Calculated properties

[MS-PBEl] Ta4Nb3 (space group I4/mmm): density of states within about 0.2 eV of the Fermi energy = 1.378 states/eV per atom
[r2SCAN meta-GGA] manganese indium aluminum sulfide MnIn₂AlS₆ (space group C2/c, monoclinic): VB1–VB2 splitting in the spin channel of the VBM = 0.00 eV